At the r2SCAN meta-GGA level, Ba4Pd3Cu (Pmm2, orthorhombic) shows a cell volume (8 atoms) of 249.0 Å³.
At the r2SCAN meta-GGA level, RhIr2Te6 (C2/m) shows a cell volume (18 atoms) of 436.5 Å³.
At the r2SCAN meta-GGA level, RhAg3Zn4 (P4/mmm) shows a cell volume of 119.5 Å³, a number of formula units Z of 1 and a volume per atom of 14.94 Å³.
At the DFT (PBEsol) level, LaCrCl6 (Fm-3m, cubic) shows a cell volume of 1032 Å³ and a number of formula units Z of 4.
According to MACE-MPA-0 (machine-learned potential), zirconium(IV) silicate (Cmmm, orthorhombic) has a cell volume (Z = 2) of 126.6 Å³ and a volume per atom of 10.55 Å³.
According to r2SCAN meta-GGA, Zr6FeCu5 (Immm, orthorhombic) has a cell volume of 407.3 Å³ and a number of atoms in the cell of 24.
At the HSE06+D3(BJ) level, ZrNbMo2S8 (P-6m2) shows a cell volume of 215.9 Å³ and a number of formula units Z of 1.
At the r2SCAN meta-GGA level, InGa2AlO6 (R-3, rhombohedral) shows a cell volume (hexagonal axes) of 314.7 Å³, a number of formula units Z of 3 and a volume per atom of 10.49 Å³.
According to r2SCAN meta-GGA, Pd12Sn3Si (P4/mmm, tetragonal) has a cell volume of 249.0 Å³, a number of formula units Z of 1 and a volume per atom of 15.56 Å³.
At the DFT-LDA level, LiAuSb (P4_2/mmc, tetragonal) shows a cell volume (Z = 2) of 126.0 Å³.
According to PET-OMAD-S (machine-learned potential), AlGeS2 (R-3m) has a cell volume (hexagonal axes, 12 atoms) of 233.6 Å³.
According to DFT (PBEsol), lithium cesium tungstate (P31c, trigonal) has a cell volume (Z = 2) of 269.9 Å³ and a volume per atom of 19.28 Å³.
At the HSE06 hybrid DFT level, HgB4O7 (Pmn21) shows a cell volume of 197.0 Å³ and a number of atoms in the cell of 24.
At the rVV10 level, Zr3Se4Te2 (P-3m1, trigonal) shows a cell volume (Z = 1) of 250.8 Å³.
According to PET-OMAD-S (machine-learned potential), YPb3 (Pm-3m) has a cell volume of 111.2 Å³ and a number of formula units Z of 1.
At the r2SCAN+D4 level, bismuth tellurium bromide (P2_1/m, monoclinic) shows a cell volume (6 atoms) of 216.1 Å³.
According to DFT (PBEsol), Pt6Si2Ge (P-6, hexagonal) has a cell volume (Z = 1) of 131.6 Å³.
According to r2SCAN meta-GGA, HoCo3B2 (P6/mmm) has a cell volume (6 atoms) of 63.66 Å³ and a volume per atom of 10.61 Å³.
At the SevenNet-0 (machine-learned potential) level, Ba2BiNbO6 (Pmm2, orthorhombic) shows a cell volume of 183.2 Å³ and a number of formula units Z of 1.
According to DFT (PBE), Na3U2Sb3 (P6_3/mcm, hexagonal) has a cell volume of 461.9 Å³ and a number of formula units Z of 2.
According to r2SCAN meta-GGA, ScZn2Ge3 (P3m1, trigonal) has a cell volume of 1493 Å³ and a number of formula units Z of 13.
According to r2SCAN+SOC, Sr3MgO4 (Pm-3m, cubic) has a cell volume (Z = 1) of 125.9 Å³.
According to SevenNet-l3i5+D3(BJ) (machine-learned potential), beryllium selenide (P-3m1, trigonal) has a cell volume of 73.08 Å³ and a number of atoms in the cell of 4.
At the HSE06 hybrid DFT level, disodium dimolybdate (P-1, triclinic) shows a cell volume (22 atoms) of 318.3 Å³.
According to r2SCAN meta-GGA, Li2CaO2 (P-3m1, trigonal) has a cell volume of 52.26 Å³ and a number of formula units Z of 1.
According to r2SCAN meta-GGA, Bi12WMo3Te2O36 (P1, triclinic) has a cell volume of 731.2 Å³ and a number of formula units Z of 1.
At the DFT (PBE) level, rhombohedral diindium trioxide shows a cell volume (hexagonal axes, 30 atoms) of 398.3 Å³.
According to r2SCAN meta-GGA, LiAlW7Si13N28 (R3, rhombohedral) has a cell volume (hexagonal axes, Z = 3) of 1630 Å³.
According to OFR2, CaLuRh2 (P4/mmm) has a cell volume of 75.36 Å³ and a number of formula units Z of 1.
At the r2SCAN meta-GGA level, KAgCdAs4 (I-4m2, tetragonal) shows a cell volume (14 atoms) of 388.8 Å³.
According to SevenNet-l3i5 (machine-learned potential), CdSnHg2Te4 (P4/mmm, tetragonal) has a cell volume of 240.5 Å³ and a number of atoms in the cell of 8.
At the PET-OMat-S+D3(BJ) (machine-learned potential) level, Sn7ZnO8 (Pmm2, orthorhombic) shows a cell volume (Z = 1) of 274.5 Å³ and a volume per atom of 17.16 Å³.